Computed values

compound	symmetry	system	theory	surface electron affinity (semilocal DFT) [eV]	surface ionization potential (semilocal DFT) [eV]
La3GaO6	Cmc21, #36	(110) face	r2SCAN+rVV10	0.72	5.12